Simulation summary

Q: What does r²SCAN+rVV10 give for amorphous Si76B24 oxynitride with 30% N (remark: a learned potential made the glass)?
A: The v$_{L}$ is 6.82 km/s and the S-wave velocity is 3.99 km/s.

In the lab, PtAs2 (Pa-3) shows a Debye temperature of 325 K (approximate).
Q: What does revTPSS give for PtAs2 (Pa-3)?
A: The v$_{L}$ is 5.02 km/s, the transverse acoustic velocity is 2.90 km/s and the Debye temperature θ$_{D}$ is 364 K.

Q: What does r²SCAN+rVV10 give for amorphous Si76B24 oxynitride with 40% N (remark: a learned potential made the glass)?
A: The v$_{L}$ is 7.37 km/s and the S-wave velocity is 4.19 km/s.

Q: What does r²SCAN+rVV10 give for amorphous Si-B-O-N (cation ratio Si:B = 60:40, N/(N+O) = 0.48) (remark: a learned potential made the glass)?
A: The v$_{L}$ is 7.77 km/s and the S-wave velocity is 4.47 km/s.

Task: estimate the PBE+D3 result for Mn$_{3}$Sn (P6$_{3}$/mmc).
Answer: v$_{L}$ 4.97 km/s, transverse acoustic velocity 2.67 km/s and Debye temperature θ$_{D}$ 365 K

When CdMg3 (P63/mmc) is measured, the Debye temperature is 290 K (calorimetric, low-temperature limit).
Q: What does vdW-DF2 give for Ni3Sn-type CdMg$_{3}$?
A: The v$_{L}$ is 3.87 km/s, the transverse acoustic velocity is 1.99 km/s and the Debye temperature θ$_{D}$ is 234 K.

Measurements on Si3Zr5 (P63/mcm) find a Debye temperature of 434 K (calorimetric, low-temperature specific heat).
Q: What does r²SCAN+D4 give for Mn5Si3-type Si$_{3}$Zr$_{5}$ (P6$_{3}$/mcm)?
A: The v$_{L}$ is 6.60 km/s, the transverse acoustic velocity is 3.92 km/s and the Debye temperature θ$_{D}$ is 482 K.

Experimentally, BeO (P63mc) has a longitudinal speed of sound of 12.391 km/s (wurtzite, 298 K, Hill average of single-crystal elastic constants, ultrasonic pulse), a transverse speed of sound of 7.35 km/s (ZnO structure, polycrystal) and a Debye temperature of 1261.8 K (wurtzite, 298 K, from elastic constants, Hill average of single-crystal constants, ultrasonic pulse).
Q: What does revPBE+D3 give for wurtzite BeO (P6$_{3}$mc)?
A: The v$_{L}$ is 11.9 km/s, the transverse acoustic velocity is 7.23 km/s and the Debye temperature θ$_{D}$ is 1252 K.

Task: estimate the r²SCAN+rVV10 result for amorphous BCaSiO$_{x}$ (B:Ca:Si = 69:21:10) (remark: a learned potential made the glass).
Answer: v$_{L}$ 5.31 km/s and S-wave velocity 2.92 km/s

Experimentally, ClCs (Pm-3m) has a longitudinal speed of sound of 2.82 km/s (ClCs type, 286 K, Hill average from single-crystal constants, ultrasonic pulse), a transverse speed of sound of 1.594 km/s (ClCs type, 286 K, Hill average from single-crystal constants, ultrasonic pulse) and a Debye temperature of 160.5 K (ClCs type, 298 K, from elastic constants, Hill average from single-crystal constants).
Task: estimate the revTPSS result for α-ClCs (Pm-3m).
Answer: v$_{L}$ 2.67 km/s, transverse acoustic velocity 1.57 km/s and Debye temperature θ$_{D}$ 156 K

In the lab, GeMg2 (Fm-3m) shows a Debye temperature of 363 K.
Q: What does rVV10 give for cubic GeMg$_{2}$?
A: The v$_{L}$ is 5.86 km/s, the transverse acoustic velocity is 3.70 km/s and the Debye temperature θ$_{D}$ is 431 K.

Task: estimate the r²SCAN+rVV10 result for amorphous BCaSiAlO$_{x}$ (B:Ca:Si:Al = 57:18:16:9) (remark: a learned potential made the glass).
Answer: v$_{L}$ 5.39 km/s and S-wave velocity 2.90 km/s